formula, space group, system, theory, result
tetragonal TiSiS, #129, compare: mixture, PBE, PBE-optimized volume 14.95 A^3/atom; PBE formation energy -0.979 eV per atom
rhombohedral Mg2Pt2BiSb, #160, -, r2SCAN, ΔH_f -0.7 eV per atom
ErPt2Si, R-3m, -, PBE, ΔH_f -1.0 eV per atom
trigonal Ba2SrAg3P3, #156, -, HSEsol, ΔH_f -0.9 eV per atom